With r²SCAN, we obtain for Mg2ZnGa (Amm2) a formation energy relative to the convex hull of 30 meV/atom, an E_coh per atom of 2.07 eV per atom, a DOS at the Fermi level of 0.27 per eV per atom, a Sommerfeld constant without mass enhancement of 2.52 mJ/(mol K²) and a density of 4.14 g/cm^3.